Simulation summary

Hf₂NiCu₃ (P4mm)
functional: r²SCAN
ε1 at 633 nm: 12
imaginary part of the dielectric function at 633 nm: 18

WRuPd (Cmcm)
functional: r²SCAN
ε1 at 633 nm: 2.4
imaginary part of the dielectric function at 633 nm: 38

Sc₄PdAu₂Zn (R-3m)
functional: r²SCAN
ε1 at 633 nm: -2.8
imaginary part of the dielectric function at 633 nm: 8.0

Sr2Rh3ZnGa4 (P-4m2)
functional: r²SCAN
ε1 at 633 nm: -7.5
imaginary part of the dielectric function at 633 nm: 13

CaNi₅Zn₇ (Imm2)
functional: r²SCAN
ε1 at 633 nm: -7.4
imaginary part of the dielectric function at 633 nm: 18

BaPd₂PtAs₂ (I4/mmm)
functional: r²SCAN
ε1 at 633 nm: 3.7
imaginary part of the dielectric function at 633 nm: 6.2

MnCu5Sn2 (P4/mmm)
functional: r²SCAN
ε1 at 633 nm: -8.2
imaginary part of the dielectric function at 633 nm: 17

Ba₂PtO₄ (I4/mmm)
functional: r²SCAN
ε1 at 633 nm: 4.7
imaginary part of the dielectric function at 633 nm: 4.8